[HSE06+D3] zinc polonide (F-43m): volume of the conventional unit cell (Z = 4) = 243.0 Å³, volume per atom = 30.37 Å³
[SCAN] LaIrP (P6₃/mmc): volume of the conventional unit cell = 123.0 Å³, number of atoms in the cell = 6, volume per atom = 20.51 Å³